{"compound": "rock-salt niobium(IV) carbide", "method": "DFT (r2SCAN)", "cell volume [Å³]": 90.02, "number of formula units Z": 4}
{"compound": "rhombohedral Ag1 Nb1 P2", "space_group": "No. 166", "method": "DFT-PBEsol", "unit-cell volume (hexagonal axes) [Å³]": 197.0, "number of formula units Z": 3}
{"compound": "Ba2TlNbO6", "space_group": "I4/m", "method": "r2SCAN0+SOC", "cell volume V (Z = 2) [Å³]": 292.2}
{"compound": "rhombohedral tetraarsenic triselenide", "space_group": "No. 166", "method": "DFT (LDA)", "remark": "doubtful: it relaxed to a cell whose proportions differ from the given one's by over 8%", "unit cell volume (hexagonal axes, Z = 3) [Å³]": 445.4}
{"compound": "Mg3CdPb2O8", "space_group": "R-3m", "method": "DFT (LDA)", "unit-cell volume (hexagonal axes) [Å³]": 514.9, "number of formula units Z": 3, "volume per atom [Å³]": 12.26}
{"compound": "monoclinic B1 Pd1 Rh1", "space_group": "No. 12", "method": "DFT (r2SCAN)", "volume of the unit cell [Å³]": 140.6, "number of formula units Z": 4, "volume per atom [Å³]": 11.72}
{"compound": "MgZnO2", "space_group": "R-3m", "method": "PBEsol+D3", "unit cell volume (hexagonal axes) [Å³]": 225.7, "number of formula units Z": 6, "volume per atom [Å³]": 9.402}
{"compound": "LiI", "space_group": "Fm-3m", "method": "DFT (r2SCAN)", "unit cell volume [Å³]": 215.4, "number of atoms in the cell": 8, "volume per atom [Å³]": 26.93}
{"compound": "orthorhombic Ag2 Li1 Na1 Se4 Zn2", "space_group": "No. 21", "method": "hybrid DFT (HSE06)", "unit-cell volume [Å³]": 598.4, "number of formula units Z": 2}
{"compound": "orthorhombic Ag2 Ga4 Hg1 La2 Zn1", "space_group": "No. 21", "method": "hybrid DFT (HSE06)", "unit-cell volume [Å³]": 424.7, "number of atoms in the cell": 20}
{"compound": "alpha-bismuth trioxide", "method": "DFT (r2SCAN)", "unit-cell volume (Z = 4) [Å³]": 334.0}
{"compound": "tetragonal Ni2 Pd9 Te1", "space_group": "No. 123", "method": "MACE-MPA-0 (machine-learned potential)", "cell volume [Å³]": 182.9, "number of atoms in the cell": 12}
{"compound": "orthorhombic Al2 Eu1 Pt1", "space_group": "No. 63", "method": "DFT (r2SCAN)", "volume of the conventional unit cell (Z = 4) [Å³]": 336.8, "volume per atom [Å³]": 21.05}
{"compound": "double perovskite Sr2AlTaO6", "space_group": "Fm-3m", "method": "PET-OMat-S+D3(BJ) (machine-learned potential)", "volume of the conventional unit cell [Å³]": 476.5, "number of formula units Z": 4}
{"compound": "perovskite-type NdRh3B", "method": "DFT (r2SCAN)", "unit-cell volume (5 atoms) [Å³]": 75.65}
{"compound": "Cu16Ta3Nb12WO48", "space_group": "Cm", "method": "DFT (r2SCAN)", "cell volume V (Z = 2) [Å³]": 2194}